First-principles data

[r2SCAN meta-GGA] Ti₂RuCu (space group P4/mmm, tetragonal): unscreened plasma energy of free electrons = 4.27 eV, least unscreened plasma energy over polarisations = 4.09 eV, lowest plasmon = 14.19 eV, sunlight absorbed by an opaque piece = 45 %, daylight through a 10 nm film = 24 %, width of hyperbolic range = 0.00 eV
[r2SCAN meta-GGA] ScTaP (space group Pnma, orthorhombic): unscreened plasma energy of free electrons = 3.03 eV, least unscreened plasma energy over polarisations = 2.15 eV, lowest plasmon = 19.27 eV, sunlight absorbed by an opaque piece = 49 %, daylight through a 10 nm film = 24 %, width of hyperbolic range = 0.00 eV
[r2SCAN meta-GGA] U₄Tc₇Si₆ (space group Im-3m, cubic): unscreened plasma energy of free electrons = 2.32 eV, lowest plasmon = 18.65 eV, sunlight absorbed by an opaque piece = 41 %, daylight through a 10 nm film = 13 %, mean interband ε2 from 800 to 2500 nm = 40
[r2SCAN meta-GGA] Ag₃GaAl₂ (space group Pmmn, orthorhombic): unscreened plasma energy of free electrons = 5.85 eV, least unscreened plasma energy over polarisations = 5.34 eV, lowest plasmon = 10.82 eV, plasmonic quality −ε1/ε2 at 633 nm = 0.57, sunlight absorbed by an opaque piece = 26 %, daylight through a 10 nm film = 14 %
[r2SCAN meta-GGA] RhIr₅ (space group P4/mmm, tetragonal): unscreened plasma energy of free electrons = 9.66 eV, least unscreened plasma energy over polarisations = 9.18 eV, plasmonic quality −ε1/ε2 at 633 nm = 0.64, sunlight absorbed by an opaque piece = 19 %, daylight through a 10 nm film = 9 %, width of hyperbolic range = 0.00 eV
[r2SCAN meta-GGA] Sr₂Pd₄SnSi₃ (space group P-4m2, tetragonal): unscreened plasma energy of free electrons = 4.93 eV, least unscreened plasma energy over polarisations = 3.15 eV, lowest plasmon = 13.22 eV, plasmonic quality −ε1/ε2 at 633 nm = 0.98, sunlight absorbed by an opaque piece = 32 %, daylight through a 10 nm film = 40 %
[r2SCAN meta-GGA] Li4Tl3Sn (space group I4/mmm): unscreened plasma energy of free electrons = 6.87 eV, least unscreened plasma energy over polarisations = 6.06 eV, lowest plasmon = 10.77 eV, plasmonic quality −ε1/ε2 at 633 nm = 3.9, sunlight absorbed by an opaque piece = 10 %, daylight through a 10 nm film = 34 %
[r2SCAN meta-GGA] Sr₂MgZn₃Al₄ (space group P-4m2, tetragonal): unscreened plasma energy of free electrons = 5.39 eV, least unscreened plasma energy over polarisations = 5.10 eV, lowest plasmon = 12.05 eV, plasmonic quality −ε1/ε2 at 633 nm = 0.17, sunlight absorbed by an opaque piece = 38 %, daylight through a 10 nm film = 24 %
[r2SCAN meta-GGA] YTaCo₂ (space group P4/mmm, tetragonal): unscreened plasma energy of free electrons = 3.31 eV, least unscreened plasma energy over polarisations = 1.92 eV, lowest plasmon = 14.88 eV, sunlight absorbed by an opaque piece = 49 %, daylight through a 10 nm film = 21 %, width of hyperbolic range = 0.00 eV
[r2SCAN meta-GGA] Ca₂SnBiN (space group P4/mmm, tetragonal): unscreened plasma energy of free electrons = 3.89 eV, least unscreened plasma energy over polarisations = 3.81 eV, lowest plasmon = 12.98 eV, plasmonic quality −ε1/ε2 at 633 nm = 0.11, sunlight absorbed by an opaque piece = 43 %, daylight through a 10 nm film = 31 %
[r2SCAN meta-GGA] CaCu5P2 (space group Immm): unscreened plasma energy of free electrons = 4.74 eV, least unscreened plasma energy over polarisations = 4.52 eV, lowest plasmon = 16.04 eV, sunlight absorbed by an opaque piece = 49 %, daylight through a 10 nm film = 46 %, width of hyperbolic range = 0.00 eV
[r2SCAN meta-GGA] La₂CuN₂F₂ (space group I4/mmm, tetragonal): unscreened plasma energy of free electrons = 3.45 eV, least unscreened plasma energy over polarisations = 0.01 eV, lowest plasmon = 11.45 eV, interband onset = 0.99 eV, sunlight absorbed by an opaque piece = 67 %, daylight through a 10 nm film = 85 %
[r2SCAN meta-GGA] YPd₅P₂ (space group Immm, orthorhombic): unscreened plasma energy of free electrons = 3.39 eV, least unscreened plasma energy over polarisations = 3.03 eV, lowest plasmon = 14.76 eV, plasmonic quality −ε1/ε2 at 633 nm = 0.22, sunlight absorbed by an opaque piece = 45 %, daylight through a 10 nm film = 36 %
[r2SCAN meta-GGA] SrPt₂P₂ (space group P4/nmm, tetragonal): unscreened plasma energy of free electrons = 4.25 eV, least unscreened plasma energy over polarisations = 3.02 eV, lowest plasmon = 17.20 eV, plasmonic quality −ε1/ε2 at 633 nm = 0.40, sunlight absorbed by an opaque piece = 45 %, daylight through a 10 nm film = 41 %
[r2SCAN meta-GGA] HfNb₆Sn₆ (space group P6/mmm, hexagonal): unscreened plasma energy of free electrons = 2.85 eV, least unscreened plasma energy over polarisations = 2.72 eV, lowest plasmon = 17.50 eV, sunlight absorbed by an opaque piece = 44 %, daylight through a 10 nm film = 24 %, width of hyperbolic range = 0.00 eV
[r2SCAN meta-GGA] RhCuAg (space group P4/nmm, tetragonal): unscreened plasma energy of free electrons = 5.30 eV, least unscreened plasma energy over polarisations = 4.30 eV, plasmonic quality −ε1/ε2 at 633 nm = 0.84, sunlight absorbed by an opaque piece = 26 %, daylight through a 10 nm film = 21 %, width of hyperbolic range = 0.00 eV
[r2SCAN meta-GGA] BaSrCa₂Ag₄ (space group R-3m, rhombohedral): unscreened plasma energy of free electrons = 4.16 eV, least unscreened plasma energy over polarisations = 4.06 eV, lowest plasmon = 7.03 eV, sunlight absorbed by an opaque piece = 40 %, daylight through a 10 nm film = 38 %, width of hyperbolic range = 0.00 eV
[r2SCAN meta-GGA] RhPt₆Au (space group P4/mmm, tetragonal): unscreened plasma energy of free electrons = 6.33 eV, least unscreened plasma energy over polarisations = 5.67 eV, plasmonic quality −ε1/ε2 at 633 nm = 0.85, sunlight absorbed by an opaque piece = 23 %, daylight through a 10 nm film = 17 %, width of hyperbolic range = 0.00 eV
[r2SCAN meta-GGA] Ca₂LaZn₄Si₄ (space group Immm, orthorhombic): unscreened plasma energy of free electrons = 3.25 eV, least unscreened plasma energy over polarisations = 2.06 eV, lowest plasmon = 14.32 eV, sunlight absorbed by an opaque piece = 52 %, daylight through a 10 nm film = 27 %, width of hyperbolic range = 0.00 eV
[r2SCAN meta-GGA] CaRu₂B₆ (space group Immm, orthorhombic): unscreened plasma energy of free electrons = 3.49 eV, least unscreened plasma energy over polarisations = 2.98 eV, lowest plasmon = 20.68 eV, sunlight absorbed by an opaque piece = 45 %, daylight through a 10 nm film = 29 %, width of hyperbolic range = 0.00 eV
[r2SCAN meta-GGA] dhcp Gd (space group P63/mmc): unscreened plasma energy of free electrons = 2.54 eV, least unscreened plasma energy over polarisations = 0.61 eV, lowest plasmon = 11.81 eV, sunlight absorbed by an opaque piece = 47 %, daylight through a 10 nm film = 29 %, width of hyperbolic range = 0.06 eV
[r2SCAN meta-GGA] MgHf₅Ir₆ (space group Immm, orthorhombic): unscreened plasma energy of free electrons = 4.86 eV, least unscreened plasma energy over polarisations = 2.92 eV, lowest plasmon = 18.73 eV, sunlight absorbed by an opaque piece = 43 %, daylight through a 10 nm film = 26 %, width of hyperbolic range = 0.00 eV
[r2SCAN meta-GGA] Pd₅PtBi₂ (space group Pbam, orthorhombic): unscreened plasma energy of free electrons = 3.82 eV, lowest plasmon = 18.27 eV, plasmonic quality −ε1/ε2 at 633 nm = 0.03, sunlight absorbed by an opaque piece = 40 %, daylight through a 10 nm film = 13 %, width of hyperbolic range = 0.00 eV
[r2SCAN meta-GGA] Pd₂PtB (space group Pmmn, orthorhombic): unscreened plasma energy of free electrons = 5.73 eV, least unscreened plasma energy over polarisations = 4.92 eV, lowest plasmon = 22.24 eV, plasmonic quality −ε1/ε2 at 633 nm = 0.43, sunlight absorbed by an opaque piece = 36 %, daylight through a 10 nm film = 26 %